Calculated properties

Task: estimate the MS2 result for B1 LaP.
Answer: unit cell volume (8 atoms) 220.5 Å³

Task: estimate the SevenNet-0 (machine-learned potential) result for ScGaAl2As4 (P4/mmm).
Answer: unit cell volume 156.3 Å³ and number of atoms in the cell 8

Q: What does LDA give for Cu$_{2}$FeGa$_{3}$ (P4/mmm)?
A: The unit cell volume (Z = 1) is 73.55 Å³ and the volume per atom is 12.26 Å³.

Q: What does HSE06+D3 give for Hf$_{11}$PtS$_{24}$ (P$\bar{3}$1m)?
A: The unit cell volume is 755.6 Å³ and the number of atoms in the cell is 36.

Task: estimate the r2SCAN result for LiSr$_{8}$ (I4/mmm).
Answer: unit cell volume 943.9 Å³ and number of formula units Z 2

Q: What does PBEsol give for AsMn (P6$_{3}$/mmc)?
A: The unit cell volume (4 atoms) is 59.21 Å³.

Q: What does HSE06 give for Al$_{3}$PdTaTi (Amm2)?
A: The unit cell volume is 187.7 Å³, the number of atoms in the cell is 12 and the volume per atom is 15.64 Å³.

Q: What does PBE give for EuSrHfSnO6 (F-43m)?
A: The unit cell volume is 559.4 Å³ and the number of atoms in the cell is 40.

Q: What does MS0 give for YHf2N3 (I4/mmm)?
A: The unit cell volume (Z = 2) is 147.8 Å³.

Q: What does PET-OMAD-S (machine-learned potential) give for Lu (P63/mmc)?
A: The unit cell volume (2 atoms) is 54.09 Å³.

Task: estimate the r2SCAN result for Cs2ZnF4 (I4/mmm).
Answer: unit cell volume (Z = 2) 264.0 Å³

Q: What does HISS give for L12 GeNi$_{3}$?
A: The unit cell volume (4 atoms) is 43.18 Å³.

Q: What does r2SCAN give for Ga$_{2}$OTi$_{6}$ (Fm$\bar{3}$m)?
A: The unit cell volume (Z = 4) is 529.6 Å³.

Task: estimate the MACE-MPA-0 (machine-learned potential) result for inverse Heusler CoGeMn$_{2}$.
Answer: unit cell volume 190.2 Å³ and number of atoms in the cell 16

Task: estimate the PBE result for AgCsSe$_{3}$Zr (Cmcm).
Answer: unit cell volume (Z = 4) 696.2 Å³

Q: What does r2SCAN+rVV10 give for Sb2SiS5 (P21/c)?
A: The unit cell volume (Z = 4) is 848.3 Å³.